When BaO9V4 (P2/c) is calculated with r2SCAN+U, the valence-band separation E_v1 − E_v2 within the VBM spin channel is 0.07 eV.

We ran r2SCAN+U on CoLa2O6Zn (R-3) and found that its valence-band separation E_v1 − E_v2 within the VBM spin channel is 0.02 eV.